- KClO₄ [Pnma, no. 62]: r2SCAN meta-GGA hole effective mass along b 8.0 m₀, c-axis hole effective mass 10 m₀, hole effective mass along a 31 m₀
- BiVSbO6 [C2/c]: r2SCAN+U hole effective mass along b 1.3 m₀, hole eff. mass (16° from [101̄]) 1.4 m₀, hole eff. mass (20° from [101]) 2.6 m₀
- Ni₂FeO₅B [Pbam, no. 55]: r2SCAN+U c-axis hole effective mass 0.72 m₀, hole effective mass along a 5.8 m₀, hole effective mass along b 7.0 m₀
- hematite (Fe₂O₃): r2SCAN+U hole eff. mass (ab plane) 1.6 m₀, c-axis hole effective mass 2.3 m₀
- MgV2O2(BO3) [Pbam]: r2SCAN+U hole effective mass along a 8.7 m₀, c-axis hole effective mass 42 m₀